{"formula": "KNaSO4", "sg": "P-3m1", "case": "valence-band holes", "xc": "r2SCAN with spin–orbit coupling", "remark": "The holes are so heavy that they may hop rather than move in bands, which the calculation assumes", "Seebeck coefficient at 300 K and a carrier concentration of 1e+18 cm⁻³ [μV/K]": 812, "Seebeck coefficient at 300 K and a carrier concentration of 1e+19 cm⁻³ [μV/K]": 614, "Seebeck coefficient at 300 K and a carrier concentration of 1e+20 cm⁻³ [μV/K]": 415, "Seebeck coefficient at 300 K and a carrier concentration of 1e+21 cm⁻³ [μV/K]": 217}
{"formula": "SmTaO4", "sg": "P2/c", "case": "valence-band holes", "xc": "r2SCAN with spin–orbit coupling", "Seebeck coefficient at 300 K and a carrier concentration of 1e+18 cm⁻³ [μV/K]": 597, "Seebeck coefficient at 300 K and a carrier concentration of 1e+19 cm⁻³ [μV/K]": 400, "Seebeck coefficient at 300 K and a carrier concentration of 1e+20 cm⁻³ [μV/K]": 213, "Seebeck coefficient at 300 K and a carrier concentration of 1e+21 cm⁻³ [μV/K]": 80}
{"formula": "Y2ZrO5", "sg": "Pnma", "case": "n-type carriers", "xc": "r2SCAN with spin–orbit coupling", "Seebeck coefficient at 300 K and a carrier concentration of 1e+18 cm⁻³ [μV/K]": -463, "Seebeck coefficient at 300 K and a carrier concentration of 1e+19 cm⁻³ [μV/K]": -268, "Seebeck coefficient at 300 K and a carrier concentration of 1e+20 cm⁻³ [μV/K]": -102}
{"formula": "BaGaAlSe4", "sg": "P4/nbm", "case": "valence-band holes", "xc": "r2SCAN with spin–orbit coupling", "Seebeck coefficient at 300 K and a carrier concentration of 1e+18 cm⁻³ [μV/K]": 522, "Seebeck coefficient at 300 K and a carrier concentration of 1e+19 cm⁻³ [μV/K]": 331, "Seebeck coefficient at 300 K and a carrier concentration of 1e+20 cm⁻³ [μV/K]": 175, "Seebeck coefficient at 300 K and a carrier concentration of 1e+21 cm⁻³ [μV/K]": 60}
{"formula": "BiCd2O2(AsO4)", "sg": "Cmc2_1", "case": "n-type carriers", "xc": "r2SCAN with spin–orbit coupling", "Seebeck coefficient at 300 K and a carrier concentration of 1e+18 cm⁻³ [μV/K]": -589, "Seebeck coefficient at 300 K and a carrier concentration of 1e+19 cm⁻³ [μV/K]": -391, "Seebeck coefficient at 300 K and a carrier concentration of 1e+20 cm⁻³ [μV/K]": -202, "Seebeck coefficient at 300 K and a carrier concentration of 1e+21 cm⁻³ [μV/K]": -44}
{"formula": "tetragonal LaOCl", "sg": "P4/nmm", "case": "valence-band holes", "xc": "r2SCAN with spin–orbit coupling", "Seebeck coefficient at 300 K and a carrier concentration of 1e+18 cm⁻³ [μV/K]": 724, "Seebeck coefficient at 300 K and a carrier concentration of 1e+19 cm⁻³ [μV/K]": 526, "Seebeck coefficient at 300 K and a carrier concentration of 1e+20 cm⁻³ [μV/K]": 336, "Seebeck coefficient at 300 K and a carrier concentration of 1e+21 cm⁻³ [μV/K]": 166}
{"formula": "CaAl2O4", "sg": "P2_1/m", "case": "n-type carriers", "xc": "HSE06 with spin–orbit coupling", "Seebeck coefficient at 300 K and a carrier concentration of 1e+18 cm⁻³ [μV/K]": -518, "Seebeck coefficient at 300 K and a carrier concentration of 1e+19 cm⁻³ [μV/K]": -334, "Seebeck coefficient at 300 K and a carrier concentration of 1e+20 cm⁻³ [μV/K]": -199, "Seebeck coefficient at 300 K and a carrier concentration of 1e+21 cm⁻³ [μV/K]": -78}
{"formula": "Rb2PdI2Br4", "sg": "I4/mmm", "case": "n-type carriers", "xc": "HSE06 with spin–orbit coupling", "Seebeck coefficient at 300 K and a carrier concentration of 1e+18 cm⁻³ [μV/K]": -415, "Seebeck coefficient at 300 K and a carrier concentration of 1e+19 cm⁻³ [μV/K]": -225, "Seebeck coefficient at 300 K and a carrier concentration of 1e+20 cm⁻³ [μV/K]": -85, "Seebeck coefficient at 300 K and a carrier concentration of 1e+21 cm⁻³ [μV/K]": -25}
{"formula": "In2GeS", "sg": "I-42d", "case": "holes", "xc": "r2SCAN with spin–orbit coupling", "remark": "The undoped crystal's own electrons and holes change the coefficient by 10 μV/K or more up to 10¹⁹ per cm³ at 600 K and up to 10²⁰ at 900 K, and the second set's often at heavier doping and lower temperature too. Those values, of which some even have their sign reversed, hang on the gap, and on giving electrons and holes the same relaxation time. r2SCAN usually makes a gap too narrow. HSE06 gives these bands a gap of 0.70 eV", "Seebeck coefficient at 300 K and a carrier concentration of 1e+18 cm⁻³ [μV/K]": 625, "Seebeck coefficient at 300 K and a carrier concentration of 1e+19 cm⁻³ [μV/K]": 429, "Seebeck coefficient at 300 K and a carrier concentration of 1e+20 cm⁻³ [μV/K]": 248, "Seebeck coefficient at 300 K and a carrier concentration of 1e+21 cm⁻³ [μV/K]": 100}
{"formula": "CdIn4P4Se", "sg": "R3m", "case": "holes", "xc": "r2SCAN with spin–orbit coupling", "remark": "The undoped crystal's own electrons and holes change the coefficient by 10 μV/K or more up to 10¹⁸ per cm³ at 900 K, and the second set's often at heavier doping and lower temperature too. Those values hang on the gap, and on giving electrons and holes the same relaxation time. r2SCAN usually makes a gap too narrow. HSE06 gives these bands a gap of 1.24 eV", "Seebeck coefficient at 300 K and a carrier concentration of 1e+18 cm⁻³ [μV/K]": 459, "Seebeck coefficient at 300 K and a carrier concentration of 1e+19 cm⁻³ [μV/K]": 271, "Seebeck coefficient at 300 K and a carrier concentration of 1e+20 cm⁻³ [μV/K]": 125, "Seebeck coefficient at 300 K and a carrier concentration of 1e+21 cm⁻³ [μV/K]": 39}
{"formula": "Ba2InO3F", "sg": "P4/nmm", "case": "n-type carriers", "xc": "r2SCAN with spin–orbit coupling", "Seebeck coefficient at 300 K and a carrier concentration of 1e+18 cm⁻³ [μV/K]": -380, "Seebeck coefficient at 300 K and a carrier concentration of 1e+19 cm⁻³ [μV/K]": -192, "Seebeck coefficient at 300 K and a carrier concentration of 1e+20 cm⁻³ [μV/K]": -59}
{"formula": "BiSbO3", "sg": "Pnnm", "case": "valence-band holes", "xc": "HSE06 with spin–orbit coupling", "Seebeck coefficient at 300 K and a carrier concentration of 1e+18 cm⁻³ [μV/K]": 698, "Seebeck coefficient at 300 K and a carrier concentration of 1e+19 cm⁻³ [μV/K]": 500, "Seebeck coefficient at 300 K and a carrier concentration of 1e+20 cm⁻³ [μV/K]": 304, "Seebeck coefficient at 300 K and a carrier concentration of 1e+21 cm⁻³ [μV/K]": 126}
{"formula": "NbRhGe", "sg": "F-43m", "case": "n-type carriers", "xc": "HSE06 with spin–orbit coupling", "Seebeck coefficient at 300 K and a carrier concentration of 1e+18 cm⁻³ [μV/K]": -429, "Seebeck coefficient at 300 K and a carrier concentration of 1e+19 cm⁻³ [μV/K]": -237, "Seebeck coefficient at 300 K and a carrier concentration of 1e+20 cm⁻³ [μV/K]": -84, "Seebeck coefficient at 300 K and a carrier concentration of 1e+21 cm⁻³ [μV/K]": -23}
{"formula": "Bi2O2Se", "sg": "I4/mmm", "case": "valence-band holes", "xc": "r2SCAN with spin–orbit coupling", "remark": "The undoped crystal's own electrons and holes change the coefficient by 10 μV/K or more up to 10¹⁸ per cm³ at 600 K and up to 10¹⁹ at 900 K, and the second set's often at heavier doping and lower temperature too. Those values, of which some even have their sign reversed, hang on the gap, and on giving electrons and holes the same relaxation time. r2SCAN usually makes a gap too narrow. HSE06 gives these bands a gap of 0.82 eV", "Seebeck coefficient at 300 K and a carrier concentration of 1e+18 cm⁻³ [μV/K]": 622, "Seebeck coefficient at 300 K and a carrier concentration of 1e+19 cm⁻³ [μV/K]": 424, "Seebeck coefficient at 300 K and a carrier concentration of 1e+20 cm⁻³ [μV/K]": 228, "Seebeck coefficient at 300 K and a carrier concentration of 1e+21 cm⁻³ [μV/K]": 88}
{"formula": "La4Ga2O9", "sg": "P2_1/c", "case": "n-type carriers", "xc": "HSE", "Seebeck coefficient at 300 K and a carrier concentration of 1e+18 cm⁻³ [μV/K]": -407, "Seebeck coefficient at 300 K and a carrier concentration of 1e+19 cm⁻³ [μV/K]": -216, "Seebeck coefficient at 300 K and a carrier concentration of 1e+20 cm⁻³ [μV/K]": -74}
{"formula": "YP3O9", "sg": "Cc", "case": "n-type carriers", "xc": "HSE06 with spin–orbit coupling", "Seebeck coefficient at 300 K and a carrier concentration of 1e+18 cm⁻³ [μV/K]": -417, "Seebeck coefficient at 300 K and a carrier concentration of 1e+19 cm⁻³ [μV/K]": -225, "Seebeck coefficient at 300 K and a carrier concentration of 1e+20 cm⁻³ [μV/K]": -75}